Computed values

Compound  Space group  Method  Remark  Result
Cs2NaSmBr6  Fm-3m  r2SCAN+rVV10  4f levels left out  energy above the ground-state hull 0.0 meV atom⁻¹; calculated density 4.22 g/cc
H2 I5 Mn1  P1, No. 1  r2SCAN+U+rVV10  -  energy above the ground-state hull 111 meV atom⁻¹; calculated density 4.64 g/cc; formation enthalpy with spin-orbit coupling -0.201 eV/atom
Rb2BaSnTe4  I-42m  r2SCAN+rVV10  -  energy above the ground-state hull 12 meV atom⁻¹; atomization energy per atom 3.32 eV/atom; calculated density 4.98 g/cc; formation enthalpy with spin-orbit coupling -1.149 eV/atom
Bi1 Cl6 Cs1 Rb2  P21/c, No. 14  r2SCAN+rVV10  -  energy above the ground-state hull 35 meV atom⁻¹; atomization energy per atom 3.20 eV/atom; calculated density 3.44 g/cc; formation enthalpy with spin-orbit coupling -1.869 eV/atom